Calculated properties

Compound, Symmetry, System, Functional, Remark, Seebeck coefficient at 600 K and a carrier concentration of 1e+18 cm⁻³ [μV K⁻¹], Seebeck coefficient at 600 K and a carrier concentration of 1e+19 cm⁻³ [μV K⁻¹], Seebeck coefficient at 600 K and a carrier concentration of 1e+20 cm⁻³ [μV K⁻¹], Seebeck coefficient at 600 K and a carrier concentration of 1e+21 cm⁻³ [μV K⁻¹]
ZnTi(SO4)3, No. 161, holes, r²SCAN + SOC, "The holes are so heavy that they may hop rather than move in bands, which the calculation assumes", 862, 663, 465, 266
K2PtCl4 (potassium tetrachloroplatinate(II)), No. 123, holes, HSE06 + SOC, -, 767, 568, 369, 167
Sr4SnTe5, No. 139, CB electrons, HSE06 + SOC, -, -477, -282, -125, -56
Ag2Bi2O2SeS, No. 99, holes, HSE06 + SOC, -, 664, 468, 280, 132
RhV3O9, No. 15, CB electrons, HSE06 + SOC, -, -648, -451, -263, -114
CaSn(PO4)2, No. 12, holes, r²SCAN + SOC, -, 749, 551, 353, 156
ordered Ba0.5Sr0.5ZrO3, No. 65, CB electrons, HSE06 + SOC, -, -579, -383, -203, -81
SeS (selenium monosulfide), No. 1, holes, r²SCAN + SOC, -, 667, 469, 276, 106
Al2SeS2, I41md, holes, HSE06 + SOC, -, 769, 571, 373, 178
Sc2(CN2)3, R-3c, electrons, r²SCAN + SOC, -, -808, -609, -411, -213
Mo2Sb2O11, R-3m, electrons, HSE06 + SOC, -, -616, -418, -224, -90
Na3POS3 (sodium trithiophosphate), No. 36, holes, r²SCAN + SOC, "The holes are so heavy that they may hop rather than move in bands, which the calculation assumes", 790, 591, 393, 197